crystalline Re₃Zr deposited on a-HfO₂ | DFT-r2SCAN (remark: a learned potential made the glass; this method failed its lab check) | effective work function 4.025 eV